{"formula": "intermetallic Nb12IrAu3", "sg": "Pmmm", "xc": "r2SCAN", "spectral reflectance R(λ) at 450 nm [%]": 65, "spectral reflectance R(λ) at 550 nm [%]": 65, "spectral reflectance R(λ) at 633 nm [%]": 66, "spectral reflectance R(λ) at 650 nm [%]": 66}